DFT results

* Y3ZrN4 (space group Cmmm): r2SCAN superconducting energy gap 0.024 meV, London magnetic penetration depth 48 nm, coherence length 5900 nm, electronic heat capacity coefficient renormalised by electron-phonon coupling 3.8 mJ/(K² mol of formula units), N_↑(EF) + N_↓(EF) 0.15 per eV per atom, plasma energy ħω_p 4.8 eV
* Bi3Sr4 (space group I-43d): r2SCAN superconducting energy gap 0.046 meV, London magnetic penetration depth 130 nm, coherence length 710 nm, electronic heat capacity coefficient renormalised by electron-phonon coupling 21 mJ/(K² mol of formula units), N_↑(EF) + N_↓(EF) 0.86 per eV per atom, plasma energy ħω_p 1.8 eV
* Ru3W (space group P-6m2): r2SCAN superconducting energy gap 1.3 meV, superconducting gap spread 29 %, London magnetic penetration depth 38 nm, coherence length 47 nm, electronic heat capacity coefficient renormalised by electron-phonon coupling 17 mJ/(K² mol of formula units), N_↑(EF) + N_↓(EF) 1.01 per eV per atom
* GeP3 (space group R-3m): r2SCAN superconducting energy gap 0.035 meV, London magnetic penetration depth 54 nm, coherence length 3500 nm, electronic heat capacity coefficient renormalised by electron-phonon coupling 2.6 mJ/(K² mol of formula units), N_↑(EF) + N_↓(EF) 0.20 per eV per atom, plasma energy ħω_p 4.3 eV
* Ag2LaSrGe2 (space group P-3m1): r2SCAN superconducting energy gap 0.019 meV, London magnetic penetration depth 79 nm, coherence length 3400 nm, electronic heat capacity coefficient renormalised by electron-phonon coupling 9.0 mJ/(K² mol of formula units), N_↑(EF) + N_↓(EF) 0.46 per eV per atom, plasma energy ħω_p 2.9 eV
* PdLaSb2 (space group P4/nmm): r2SCAN superconducting energy gap 1.3 meV, superconducting gap spread 55 %, London magnetic penetration depth 85 nm, coherence length 28 nm, electronic heat capacity coefficient renormalised by electron-phonon coupling 18 mJ/(K² mol of formula units), N_↑(EF) + N_↓(EF) 0.74 per eV per atom
* Al2Pd4HfY (space group P-6m2): r2SCAN superconducting energy gap 0.034 meV, London magnetic penetration depth 49 nm, coherence length 2300 nm, electronic heat capacity coefficient renormalised by electron-phonon coupling 15 mJ/(K² mol of formula units), N_↑(EF) + N_↓(EF) 0.56 per eV per atom, plasma energy ħω_p 4.7 eV
* Zr6N5 (space group C2/m): r2SCAN superconducting energy gap 0.65 meV, superconducting gap spread 43 %, London magnetic penetration depth 65 nm, coherence length 91 nm, electronic heat capacity coefficient renormalised by electron-phonon coupling 15 mJ/(K² mol of formula units), N_↑(EF) + N_↓(EF) 0.36 per eV per atom